crystal, symmetry, system, theory, remark, result
Fe3Co4Si, I4/mmm, -, r2SCAN, -, d ln M/d ln V 0.37; bulk modulus under hydrostatic loading 209 GPa
"a-Si–H (50 at.% Si and 50 at.% H, density 1.932 g/cm³)", -, -, r2SCAN+rVV10, a learned potential made the glass, modulus of elasticity in tension 60.492 GPa; mean number of nearest neighbours 3.989; average distance between bonded atoms 2.318 angstrom; ΔEf 0.180 eV per atom; P 4.828 GPa
Ag8Au (110), "I4/mmm, no. 139", 18.2 Å film, PBEsol, -, theoretical bandgap 0.00 eV
CoRuMo, "P21/m, no. 11", -, PBEsol, -, B0 299 GPa
Sr3SnS4, Pmmm, -, r2SCAN+rVV10, -, theoretical smallest valence-to-conduction band separation at the same k-point 1.84 eV; bandgap calculated with spin–orbit coupling (SOC) 1.58 eV
Pt2TiSc, "Pmm2, no. 25", -, r2SCAN, -, ΔEf -1.16 eV per atom
Sc2GaAlN4, C2/m, at 8 GPa, HSE06, -, theoretical minimum vertical band gap 2.791 eV
Ag3BaSe3, "Cmcm, no. 63", -, r2SCAN, -, "lowest principal plasma energy 1.36 eV; ωp,mid/ωp,max (principal values) 0.96; solar absorptance αs (flat surface) 68 %; plasmonic figure of merit −ε′/ε″ at 1064 nm 2.86; reflectance at 1064 nm 57 %; polarization contrast in reflectance at 1064 nm 83 points"
amorphous Zr51Pb49 oxide, -, -, r2SCAN+rVV10, a learned potential made the glass, Cahill–Pohl κ_min at 300 K 0.55 W m-1 K-1; high-temperature limit of the Cahill-Pohl minimum thermal conductivity 0.58 W m-1 K-1; speed of sound (longitudinal) 3.23 km/s; shear-wave velocity VS 1.80 km/s
orthorhombic Ta2Bi2SrO9, "Cmc21, no. 36", "neutral strontium-site vacancy, Sr-rich", r2SCAN, -, unrelaxed defect formation energy 10.69 eV; total moment difference (final − initial) 0.0 μB
monoclinic Dy2O3, "C2/m, no. 12", "oxygen-site vacancy, site 4i at 0.03 0 0.66", r2SCAN with HSE06 band edges, 4f levels left out, double donor level (2+/+) above Ev 3.67 eV; double donor level (2+/+) below Ec 1.89 eV; donor level (+/0) above Ev 4.33 eV; donor level (+/0) below Ec 1.23 eV; acceptor level (0/-) above Ev 5.11 eV; acceptor level (0/-) below Ec 0.45 eV
Sc4RuCu, P4/mmm, -, r2SCAN, -, ΔEf -0.31 eV per atom